Al3PtCo2 (P4/mmm) by rev-vdW-DF2 => c33 243.6 GPa, c44 104.5 GPa, Poisson's ratio νH in the Hill approximation 0.283, isotropic aggregate VP 6.008 km/s, transverse acoustic velocity vT in polycrystalline form 3.305 km/s, Debye temperature from elastic constants 472.9 K